crystal  space group  method  result
CaNi2O4  P-1  r2SCAN+U  elastic stiffness C24 37.7 GPa; elastic stiffness C25 -7.9 GPa; elastic stiffness C26 31.5 GPa; elastic stiffness C34 10.2 GPa; elastic stiffness C35 -13.8 GPa; elastic stiffness C36 5.6 GPa
Ca2RhIrO6  C2/m  r²SCAN  elastic stiffness C46 9.9 GPa
Rh₄RuV₃  Amm2  r²SCAN  elastic stiffness C11 476 GPa; elastic stiffness C12 147 GPa; elastic stiffness C13 180 GPa; elastic stiffness C22 468 GPa; elastic stiffness C23 141 GPa; elastic stiffness C33 425 GPa
MnGa2WO8  Cmmm  r2SCAN+U  elastic stiffness C11 593 GPa; elastic stiffness C12 33.0 GPa; elastic stiffness C13 131 GPa; elastic stiffness C22 280 GPa; elastic stiffness C23 142 GPa; elastic stiffness C33 496 GPa
Mn2ZrF8·6H2O  C2/c  r2SCAN+U+rVV10  elastic stiffness C11 87.0 GPa; elastic stiffness C12 33.5 GPa; elastic stiffness C13 36.9 GPa; elastic stiffness C22 74.6 GPa; elastic stiffness C23 33.2 GPa; elastic stiffness C33 73.5 GPa
BiLaCa₂O₆  P2₁/c  r²SCAN  elastic stiffness C44 49.2 GPa; elastic stiffness C55 52.2 GPa; elastic stiffness C66 56.8 GPa; elastic stiffness C15 6.4 GPa; elastic stiffness C25 14.7 GPa; elastic stiffness C35 -12.8 GPa
C3H3KO3  P21/c  r2SCAN+rVV10  elastic stiffness C11 22.9 GPa; elastic stiffness C12 19.5 GPa; elastic stiffness C13 10.9 GPa; elastic stiffness C22 41.1 GPa; elastic stiffness C23 10.6 GPa; elastic stiffness C33 27.5 GPa
Na4P3  Cmcm  r²SCAN  elastic stiffness C44 19.3 GPa; elastic stiffness C55 22.6 GPa; elastic stiffness C66 24.4 GPa